Compound; Symmetry; System; Theory; Result
orthorhombic Cs2RbUCl6; Pmmn, orthorhombic; -; r2SCAN+U; magnetisation 0.085 T
monoclinic Ga2TeS2; Cc, monoclinic; -; r²SCAN; "hole mass (at 3° from c) 0.47 m_e; hole mass (at 3° from the normal to the bc plane) 2.4 m_e; hole mass (along b) 2.6 m_e"
La4Tl2O; I4/mmm; -; MACE-MPA-0 (machine-learned potential); bulk modulus 51 GPa
orthorhombic NaLi2AsO4; Pmn2_1, orthorhombic; at 300 K; r²SCAN; "lattice thermal conductivity within one 100 nm grain (a) 5.9 W/(m K); lattice thermal conductivity within one 100 nm grain (b) 2.9 W/(m K); lattice thermal conductivity within one 100 nm grain (c) 3.7 W/(m K)"